Calculated properties

Calculations on BeMg2N2 (space group R-3m) with a learned potential, on a structure that the potential relaxed and DFT didn't yield a volume after relaxation with a machine-learning interatomic potential instead of DFT of 12.33 Å^3/atom, an energy of formation ΔEf from a machine-learned interatomic potential at the geometry optimized with that potential rather than DFT of -0.943 eV atom⁻¹ and a machine-learned force field energy above the hull of competing phases (MLFF-optimised geometry, not optimised by DFT) of 117 meV per atom.